Computed values

At the DFT-r2SCAN level, a neutral vacancy on the C sublattice (V$_{\mathrm{C}}$) in Ga$_{2}$Zr$_{5}$C$_{3}$ (space group R$\bar{3}$m) (site 6c at 0 0 0.36, C-rich) shows a unrelaxed formation energy of 3.22 eV and a change of net moment of 0.0 μB. According to DFT-r2SCAN, a neutral vacancy on the Si sublattice (V$_{\mathrm{Si}}$) in MnCu$_{2}$SiSe$_{4}$ (space group Pmn2$_{1}$) (Si-rich) has a unrelaxed formation energy of 3.44 eV. According to DFT-r2SCAN, a neutral vacancy on the B sublattice (V$_{\mathrm{B}}$) in MnB$_{4}$ (space group Pnnm) (site 4g at 0.23 0.68 0, B-rich) has a unrelaxed formation energy of 1.75 eV and a change of net moment of 0.5 μB. According to DFT-r2SCAN, a neutral O vacancy in SrAl2O4 (space group P63) (site 6c at 0.09 0.37 0.51, O-rich) has a unrelaxed formation energy of 6.88 eV and a change of net moment of 0.0 μB. According to DFT-r2SCAN, a neutral vacancy on the Nb sublattice (V$_{\mathrm{Nb}}$) in CrNb$_{2}$B$_{2}$ (space group P4/mbm) (Nb-rich) has a unrelaxed formation energy of 5.63 eV. According to DFT-r2SCAN, a neutral O vacancy in Ca4IrO6 (space group R-3c) (O-rich) has a unrelaxed formation energy of 4.82 eV and a change of net moment of 0.0 μB. At the DFT-r2SCAN level, a neutral vacancy on the N sublattice (V$_{\mathrm{N}}$) in BaSiN$_{2}$ (space group Cmce) (site 8f at 0 0.1 0.42, N-rich) shows a unrelaxed formation energy of 4.79 eV and a change of net moment of 1 μB. According to r2SCAN+rVV10, a neutral vacancy on the Sn sublattice (V$_{\mathrm{Sn}}$) in Sn$_{4}$As$_{3}$ (space group R$\bar{3}$m) (site 6c at 0 0 0.29, Sn-rich) has a unrelaxed formation energy of 0.94 eV. According to DFT-r2SCAN, a neutral vacancy on the S sublattice (V$_{\mathrm{S}}$) in Ta$_{3}$FeS$_{6}$ (space group P6$_{3}$22) (S-rich) has a unrelaxed formation energy of 3.89 eV and a change of net moment of 0.5 μB. At the DFT-r2SCAN level, a neutral vacancy on the N sublattice (V$_{\mathrm{N}}$) in TaZr$_{4}$N$_{4}$ (space group I4/m) (N-rich) shows a unrelaxed formation energy of 4.00 eV and a change of net moment of 0.0 μB. At the DFT-r2SCAN level, a neutral vacancy on the La sublattice (V$_{\mathrm{La}}$) in Co$_{4}$LaB (space group P6/mmm) (site 1a at 0 0 0, La-rich) shows a unrelaxed formation energy of 3.52 eV. According to r2SCAN+rVV10, a neutral vacancy on the Ag sublattice (V$_{\mathrm{Ag}}$) in SnHgAg$_{2}$S$_{4}$ (space group I$\bar{4}$2m) (Ag-rich) has a unrelaxed formation energy of 1.12 eV. According to r2SCAN+rVV10, a neutral vacancy on the Ag sublattice (V$_{\mathrm{Ag}}$) in CdAg$_{2}$SiTe$_{4}$ (space group I$\bar{4}$2m) (Ag-rich) has a unrelaxed formation energy of 0.71 eV. At the DFT-r2SCAN level, a neutral vacancy on the O sublattice (V$_{\mathrm{O}}$) in Sc$_{2}$BaSi$_{3}$O$_{10}$ (space group P2$_{1}$/m) (site 4f at 0.46 0.14 0.17, O-rich) shows a unrelaxed formation energy of 6.59 eV and a change of net moment of 0.0 μB. At the DFT-r2SCAN level, a neutral vacancy on the In sublattice (V$_{\mathrm{In}}$) in W$_{2}$InAgO$_{8}$ (space group P2/c) (In-rich) shows a unrelaxed formation energy of 8.48 eV. According to DFT-r2SCAN, a neutral Ru vacancy in Ca3Ru2O7 (space group Cmc21) (Ru-rich) has a unrelaxed formation energy of 5.25 eV and a change of net moment of 2 μB. According to DFT-r2SCAN, a neutral vacancy on the Zn sublattice (V$_{\mathrm{Zn}}$) in Mo$_{2}$Zn$_{3}$O$_{9}$ (space group P2$_{1}$/m) (site 2a at 0 0 0, Zn-rich) has a unrelaxed formation energy of 6.88 eV and a change of net moment of 2 μB. At the DFT-r2SCAN level, a neutral vacancy on the Co sublattice (V$_{\mathrm{Co}}$) in Co$_{3}$W (space group P$\bar{6}$m2) (site 2h at 1/3 2/3 0.27, Co-rich) (remark: ends as W on Co's site beside a vacancy of W) shows a unrelaxed formation energy of 1.86 eV and a change of net moment of 3.1 μB. At the DFT-r2SCAN level, a neutral Mg vacancy in MgZn2O3 (space group Cc) (Mg-rich) shows a unrelaxed formation energy of 9.33 eV and a change of net moment of 2 μB. At the DFT-r2SCAN level, a neutral vacancy on the O sublattice (V$_{\mathrm{O}}$) in Cu$_{6}$La$_{2}$Ba$_{4}$O$_{13}$ (space group Fmmm) (site 4a at 0 0 0, O-rich) shows a unrelaxed formation energy of 1.53 eV and a change of net moment of 0.0 μB. At the r2SCAN+U level, a neutral O vacancy in TiO (space group P-62m) (O-rich) shows a unrelaxed formation energy of 6.16 eV and a change of net moment of 0.0 μB. According to DFT-r2SCAN, a neutral Sb vacancy in B6Sb (space group R-3m) (Sb-rich) has a unrelaxed formation energy of 5.22 eV and a change of net moment of 1 μB. At the r2SCAN+rVV10 level, a neutral vacancy on the S sublattice (V$_{\mathrm{S}}$) in SnCdAg$_{2}$Se$_{2}$S$_{2}$ (space group Fmm2) (S-rich) shows a unrelaxed formation energy of 2.79 eV and a change of net moment of 0.0 μB. According to r2SCAN+rVV10, a neutral vacancy on the Al sublattice (V$_{\mathrm{Al}}$) in BiAlCdTe (space group R3m) (Al-rich) has a unrelaxed formation energy of 2.63 eV.